Simulation summary

r2SCAN gives KY(TeO₃)₂ [P2₁/c, no. 14] a heat of formation of -2.02 eV per atom.
r2SCAN predicts that Lu₂Y₂ThIn₃ [Cmcm, no. 63] has a heat of formation of -0.47 eV per atom.
r2SCAN+D4 predicts that SF₂ [C2, no. 5] has a heat of formation of -1.09 eV per atom.
PBEsol gives HfV₂NbN₄ [P6̄m2, no. 187] a heat of formation of -1.31 eV per atom.
PBEsol gives Ca₃AsN [Im3̄, no. 204] a heat of formation of -1.16 eV per atom.
r2SCAN+rVV10 predicts that Ba₂CuTa₃O₁₀ [P4/mmm, no. 123] has a heat of formation of -2.99 eV per atom.
PBE gives Sc₃AlO₆ [R3, no. 146] a heat of formation of -3.34 eV per atom.
r2SCAN gives HfMn₅Rh₆ [C2/m, no. 12] a heat of formation of -0.58 eV per atom.
r2SCAN+rVV10 predicts that InTiSBr₅ [Pc, no. 7] has a heat of formation of -1.17 eV per atom.
HSE06 predicts that CsMgF3 [Pm-3m] has a heat of formation of -3.28 eV per atom.
r2SCAN gives Ti₂MnCo₂Sb₃ [P3m1, no. 156] a heat of formation of -0.46 eV per atom.
r2SCAN predicts that Ca₉Si₃Sb₂ [P3̄m1, no. 164] has a heat of formation of -0.77 eV per atom.
r2SCAN gives ZrNb₇ [P4/mmm, no. 123] a heat of formation of 0.04 eV per atom.
r2SCAN gives CaCoSi [P4/nmm, no. 129] a heat of formation of -0.48 eV per atom.
r2SCAN+D4 gives BSeBr [Cc, no. 9] a heat of formation of -0.31 eV per atom.
PBEsol predicts that Li₄CaCdGe₂ [R3̄m, no. 166] has a heat of formation of -0.37 eV per atom.
RPBE+D3 gives SrSnP [P4/nmm, no. 129] a heat of formation of -0.76 eV per atom.
SevenNet-0 (machine-learned potential) predicts that PtCoNiAl₃ [P4mm, no. 99] has a heat of formation of -0.76 eV per atom.
r2SCAN gives B1 YN a heat of formation of -1.96 eV per atom. In the lab, it shows a formation enthalpy of -71.5 kcal/mol (fcc, 298 K).
r2SCAN predicts that Cs₂CrO₄ [P3̄m1, no. 164] has a heat of formation of -2.13 eV per atom. Experiment gives Cs2CrO4 (orthorhombic, Pnma) a formation enthalpy of -1429 kJ/mol.
r2SCAN+rVV10 predicts that CdInAlTe4 [I-4] has a heat of formation of -0.51 eV per atom.
r2SCAN predicts that Co₂Ni₃Al₆ [P4/mmm, no. 123] has a heat of formation of -0.59 eV per atom.
PBEsol gives TiTaNbAl₅ [P4/mmm, no. 123] a heat of formation of -0.34 eV per atom.
r2SCAN+U gives LiYMo₃O₈ [P3m1, no. 156] a heat of formation of -2.38 eV per atom.